Formula, Symmetry, Functional, Remark, Result
SrBeWO5, C2/c, r²SCAN+U, -, unit cell volume (32 atoms) 385.9 Å³
SnGeN2, I-42d, r2SCAN, -, unit cell volume 231.2 Å³; number of atoms in the cell 16
Sc2Mg3Ga2B8, P-6m2, r2SCAN, -, volume of the unit cell (Z = 1) 175.5 Å³; volume per atom 11.70 Å³
tetragonal SrAg2GaSi, No. 107, vdW-DF-cx, -, unit-cell volume (Z = 2) 207.0 Å³
Ga3AlP2Bi2, R3m, LDA, -, "unit-cell volume (hexagonal axes, 24 atoms) 598.2 Å³"
monoclinic TaNb2C3, No. 8, PBEsol, -, volume of the unit cell 263.3 Å³; number of atoms in the cell 24
cubic antiperovskite Ca3GeO, Pm-3m, SOGGA, -, cell volume V (Z = 1) 101.9 Å³
rhombohedral Cu5Ni3O8, No. 166, r2SCAN, -, unit cell volume (hexagonal axes) 500.2 Å³; number of atoms in the cell 48; volume per atom 10.42 Å³
monoclinic Ba2Ti3S8, No. 12, r²SCAN+rVV10, -, volume of the conventional unit cell (26 atoms) 639.9 Å³
HfTiC, Cmmm, PBE, -, volume of the conventional unit cell 177.5 Å³; number of atoms in the cell 12
Si2CO6, C2, PET-OMat-S (machine-learned potential), -, unit cell volume (18 atoms) 192.2 Å³; volume per atom 10.68 Å³
hexagonal PdGe, No. 194, PET-MAD-S 1.6 (machine-learned potential), -, unit-cell volume (Z = 2) 67.87 Å³
rhombohedral BeCd4S5, No. 160, PET-OMat-S (machine-learned potential), -, "cell volume (hexagonal axes, Z = 3) 712.8 Å³; volume per atom 23.76 Å³"
orthorhombic Cd2Zn2S3Te, No. 25, PBE, -, cell volume 201.8 Å³; number of formula units Z 1
tetragonal CaNi2P4, No. 139, r2SCAN, -, volume of the conventional unit cell 228.8 Å³; number of atoms in the cell 14
hexagonal NaNiO2, No. 194, MACE-MPA-0 (machine-learned potential), -, unit cell volume (Z = 2) 95.69 Å³; volume per atom 11.96 Å³
tetragonal Au6Cr2O8BrCl, No. 99, PET-OMat-S (machine-learned potential), doubtful: it relaxed to a cell whose proportions differ from the given one's by over 8%, unit cell volume 359.3 Å³; number of formula units Z 1; volume per atom 19.96 Å³
Ba4Bi2Se, I4/mmm, MACE-MPA-0+D3(BJ) (machine-learned potential), -, cell volume (Z = 2) 652.5 Å³
trigonal RuIrF6, No. 149, r2SCAN, -, conventional cell volume 94.56 Å³; number of atoms in the cell 8
hexagonal WCo3Ni2, No. 189, r2SCAN, -, unit-cell volume (Z = 1) 68.34 Å³
tetragonal HfNbC2, No. 123, PET-MAD-S 1.6 (machine-learned potential), -, cell volume 47.02 Å³; number of atoms in the cell 4
rhombohedral NiPd5, No. 155, r2SCAN, -, unit-cell volume (hexagonal axes) 260.3 Å³; number of atoms in the cell 18
monoclinic CI3F3Ge, No. 12, rVV10, -, volume of the conventional unit cell (Z = 4) 914.0 Å³
V5Au, Cmmm, HSE06, -, volume of the unit cell (12 atoms) 163.9 Å³; volume per atom 13.66 Å³
orthorhombic CuZnI3, No. 20, r²SCAN+rVV10, -, conventional cell volume 638.2 Å³; number of formula units Z 4
orthorhombic Si3Ge5, No. 38, r2SCAN, -, cell volume 366.4 Å³; number of formula units Z 2
cubic C, No. 227, r2SCAN, -, cell volume V (8 atoms) 45.21 Å³
rhombohedral Ga4PAs2Sb, No. 160, LDA, -, "volume of the unit cell (hexagonal axes, 24 atoms) 546.5 Å³; volume per atom 22.77 Å³"
HfMoC2, Pnma, r2SCAN, -, conventional cell volume 184.3 Å³; number of formula units Z 4
rhombohedral MgHfO3, No. 148, r2SCAN, -, "unit cell volume (hexagonal axes, 30 atoms) 340.5 Å³; volume per atom 11.35 Å³"
orthorhombic TaTi2Cr3P3, No. 38, PET-OMat-S (machine-learned potential), -, conventional cell volume 232.5 Å³; number of formula units Z 2
tetragonal VRu2Zn, No. 123, r2SCAN, -, conventional cell volume 53.19 Å³; number of atoms in the cell 4; volume per atom 13.30 Å³